Simulation summary

| Formula | Symmetry | Case | Theory | Result | measured |
|---|---|---|---|---|---|
| MgBaB2O5 | C2, No. 5 | (100) in-plane biaxial strain of +1% | DFT-PBEsol | volume 13 Å³ per atom | - |
| Rb3As2Cl9 | P-3m1, No. 164 | - | r2SCAN+rVV10 | formation energy -1.6 eV per atom | - |
| AuNaCs2F6 | I4/mmm, No. 139 | - | DFT-HSE06 | calculated least direct gap 3.35 eV; calculated band gap with spin-orbit coupling 3.39 eV; calculated least direct gap with spin-orbit coupling 3.41 eV | - |
| LiRu2W | Fm-3m, No. 225 | keeping the WRu2Zn lattice | revTPSS | density of states within about 0.2 eV of the Fermi level 0.776 states/eV per atom; mean Fermi velocity 3.944 10⁵ m/s | - |
| AgPd2Sb | Fm-3m, No. 225 | 121Sb Mössbauer spectroscopy | DFT-r2SCAN | isomer shift against InSb (Sb) 0.06 mm/s; quadrupole coupling (Sb) 0.00 mm/s | - |
| CuLa3GeSe7 | P63, No. 173 | zirconium substituting for lanthanum | DD-RSH-CAM | transition level above valence band (+1/0) 1.77 eV; transition level below conduction band (+1/0) 0.68 eV | - |
| Al2GaAs3 | Cc, No. 9 | - | DFT-r2SCAN | density 4.22 g/cm³; energy above competing phases 3 meV/atom; cohesive energy 3.67 eV/atom | - |
| ScBiS3 | P21/m, No. 11 | iron substituting for scandium | r2SCAN+rVV10 with HSE06 band edges | unpaired electrons (charge 0) 5; unpaired electrons (charge -1) 4 | - |
| Cu3LiNi8 | P-3m1, No. 164 | - | DFT-HSE06 | density of states within about 0.4 eV of the Fermi level 0.366 states/eV per atom; spin polarisation near the Fermi level -43.37 %; largest spin moment on one atom 0.797 μB; energy of mixing from Ni2Cu and Ni2Li in the P-3m1 structure -59.35 meV/atom | - |
| MgZnSe2 | P3m1 | Al on Mg's site, in the growth that favours it most | r2SCAN+rVV10 with HSE06 band edges | formation energy with Fermi level in mid gap -0.55 eV | - |
| cubic Laves phase Co2Y | Fd-3m, No. 227 | - | PBEsol+DMFT | largest lasting moment of a d shell in the paramagnet 0.338 μB; largest instantaneous moment of a d shell 1.484 μB; mass enhancement of the quasiparticles 1.615 | - |
| InNiPdCd | F-43m, No. 216 | - | DFT-PBEsol | lowest optical phonon at the zone centre (negative if imaginary) 115.1 cm⁻¹; electron-phonon coupling constant λ 0.386; electrons' mean free path at 300 K 12.32 nm | - |
| In4YCl7 | C2/m, No. 12 | - | r2SCAN+rVV10 | mean Bader charge (Y) 2.17 e; mean Bader charge (In) 0.78 e; mean Bader charge (Cl) -0.76 e | - |
| A15 AuTi3 | - | - | DFT-r2SCAN | largest atomic moment 0.29 μB; magnetisation 0.00 T; size of the spin polarisation at Fermi level 0.00 %; lead of parallel spins over the best other order -4 meV per magnetic atom | - |
| potassium pyrophosphate | P63/mmc, No. 194 | - | r2SCAN + SOC | r2SCAN gap with the coupling 4.42 eV | - |
| Ca2TaO4 | I4/mmm | at 2 GPa | DFT-r2SCAN | lowest optical phonon at the zone centre (negative if imaginary) -25.66 cm⁻¹ | - |
| anti-ReO3 copper nitride | - | sulfur substituting for nitrogen, in equilibrium with the competing phases the host would decompose into | r2SCAN with HSE06 band edges | formation energy with Fermi level at valence band top (charge -1) 1.53 eV | - |
| In2Cd2AuIr | P4/mmm, No. 123 | - | HSE12s | volume 23 Å³ per atom | - |
| Y2O2.938Se0.062 | Ia-3, No. 206 | randomly substituted solid solution | DFT-HSE06 | calculated band gap 4.4 eV | - |
| scandium aluminate perovskite | - | - | DFT-r2SCAN | density 4.29 g/cm³; energy above competing phases 15 meV/atom; cohesive energy 6.80 eV/atom | density = 4.28 g/cm³ (perovskite) |
| Fe22Ni7O40 | P-1, No. 2 | - | r2SCAN+U | calculated least direct gap 2.34 eV | - |
| ZnSr3N2O | P4/mmm, No. 123 | - | PET-OMAD-S (machine-learned potential) | lowest optical phonon at the zone centre (negative if imaginary) 84.72 cm⁻¹; mean lattice thermal conductivity at 300 K 3.933 W/(m K); lattice thermal conductivity across the c axis at 300 K 4.084 W/(m K); lattice thermal conductivity along the c axis at 300 K 3.632 W/(m K); mean lattice thermal conductivity at 300 K with a single isotope of each element 3.984 W/(m K) | - |
| Pt2HfCa | P4/mmm, No. 123 | - | DFT (LDA) | calculated band gap 0.0 eV | - |
| MoNb3N4 | P-6m2, No. 187 | (0001) in-plane biaxial strain of +1.5% | DFT-r2SCAN | density of states within about 0.2 eV of the Fermi level 0.292 states/eV per atom; energy relative to the unstrained cell 10.64 meV/atom; mean in-plane stress, positive in tension 10.40 GPa | - |